Within DFT-r2SCAN, K2CdPb [No. 63] is found to have a minimum Cd–Pb interatomic distance of 2.86 angstrom and a minimum K–Pb interatomic distance of 3.76 angstrom.
Within DFT-PBEsol, NiPt2Co [No. 123] (remark: doubtful: the cell and its end members may not have kept one structure) is found to have a mixing energy relative to Ni3Co and Pt3Co in the Pm-3m structure of -44.27 meV per atom.
SrFe2S4 [No. 87] (at the lattice parameters of BaFe2S4) was studied in SevenNet-l3i5 (machine-learned potential), where its lowest optical phonon frequency at Γ (imaginary shown as negative) equals -28.69 cm^-1.
Cu2SiS3 [Cmc21] was studied in r2SCAN + spin-orbit coupling, where its thermoelectric power of the undoped crystal at 900 K equals -230 μV/K.
pentlandite-type Co8RuS8 was studied in DFT-r2SCAN, where its single-axis rms displacement u_rms (Co, 0 K) equals 0.038 angstrom, its single-axis rms displacement u_rms (Ru, 0 K) equals 0.032 angstrom and its single-axis rms displacement u_rms (S, 0 K) equals 0.043 angstrom.
a film of NbC (100) on Ag2GeO3 (001) was studied in r2SCAN+rVV10, where its minimum interfacial distance equals 2.02 angstrom and its interface dipole barrier equals -1.95 eV.
ErIrGe2 [Immm] was studied in DFT-r2SCAN, where its density of states at the Fermi energy equals 0.29 per eV per atom.
RbLiSO4 [P21/c] was studied in DFT-r2SCAN, where its averaged Rb self-IFC equals 34 N/m, its averaged Li self-IFC equals 80 N/m, its averaged S self-IFC equals 1261 N/m and its averaged O self-IFC equals 361 N/m.
BaLa2ScO5 [Immm] was studied in DFT-r2SCAN, where its occupation n_3d per Sc atom equals 1.2, its scandium 3d band centre (filled states only, Fermi level at zero) equals -5.65 eV, its occupation n_2p per O atom equals 4.9 and its oxygen 2p band centre (filled states only, Fermi level at zero) equals -5.04 eV.
Within r2SCAN+rVV10, CHCuN7 [P212121] is found to have a single-crystal elastic constant C11 of 48.5 GPa, a single-crystal elastic constant C12 of 10.9 GPa, a single-crystal elastic constant C13 of 14.2 GPa, a single-crystal elastic constant C22 of 41.7 GPa, a single-crystal elastic constant C23 of 27.8 GPa and a single-crystal elastic constant C33 of 46.9 GPa.
Within DFT-r2SCAN, VMo2CrAl6Si2 [P1] is found to have an average energy of a set of vacancies of 2.09 eV.
Within DFT-HSE06, BaMgMo2O8 [P-3m1] is found to have a high-frequency dielectric constant of 2.87, a refractive index of 1.70, a refractive index anisotropy (Δn) of 0.076, a below-gap reflectance of 0.067 and an electronic polarizability of 18.5 Å³ per formula unit.
cubic ZnS was studied in DFT-r2SCAN, where its specific heat c at T = 300 K equals 0.465 J g⁻¹ K⁻¹.
Ti3In [No. 139] was studied in PBEsol+DMFT, where its maximum long-time d-shell magnetic moment in the paramagnetic phase equals 0.225 μB, its highest instantaneous on-site magnetic moment of the d electrons equals 1.683 μB and its ratio of the quasiparticle effective mass to the band mass equals 1.258.
AgS2 [No. 12] (absolute temperature 300 K) was studied in r2SCAN+rVV10, where its ω at 50% κ_ph accumulation (100 nm grains) equals 50 cm^-1 and its ω at 90% κ_ph accumulation (100 nm grains) equals 88 cm^-1.
NaAl(CN2)2 [Pbcn] was studied in DFT-r2SCAN, where its V_zz at the Na nucleus equals 1.05 ×10²¹ V/m², its η_Q(Na) equals 0.48, its Na quadrupolar coupling constant C_Q (absolute value) equals 2.64 MHz, its highest nuclear quadrupole resonance frequency of sodium equals 1.37 MHz, its V_zz at the Al nucleus equals 0.32 ×10²¹ V/m² and its η_Q(Al) equals 0.47.
Cu2ZnSiTeSe3 [No. 8] was studied in DD-RSH-CAM with spin-orbit coupling, where its theoretical band-gap energy equals 1.62 eV.
the Li3SnGe2(010) surface [No. 65] was studied in r2SCAN+rVV10, where its WF equals 3.79 eV.
Hf3Ti3NiSb2 [No. 189] was studied in DFT-r2SCAN, where its V_zz at the Hf nucleus equals 13.8 ×10²¹ V/m², its η_Q(Hf) equals 0.90, its Hf quadrupolar coupling constant C_Q (absolute value) equals 1126 MHz, its highest nuclear quadrupole resonance frequency of hafnium equals 220 MHz, its V_zz at the Ti nucleus equals -1.15 ×10²¹ V/m² and its η_Q(Ti) equals 0.76.
thorutite (ThTi2O6) was studied in DFT-r2SCAN, where its isochoric specific heat capacity (298 K) equals 0.403 J g⁻¹ K⁻¹.
Sr3InRhO6 [R-3c] was studied in DFT-HSE06, where its theoretical minimum vertical gap between the valence and conduction bands equals 3.44 eV and its theoretical band gap including spin-orbit coupling equals 3.28 eV.
A random substitutional alloy of Bi3.571Sb0.429GeTe7 [No. 164] was studied in r2SCAN+rVV10, where its formation energy from the elements equals -0.21 eV per atom.
beta-WB [No. 63] (absolute temperature 300 K) was studied in DFT-r2SCAN, where its heat-carrier mean free path (median) equals 82 nm, its κ-weighted median phonon speed equals 2.9 km s⁻¹ and its median relaxation time of heat-carrying phonons equals 29 ps.
Be3Zn5S8 [No. 156] was studied in r2SCANh, where its theoretical band-gap energy equals 4.04 eV.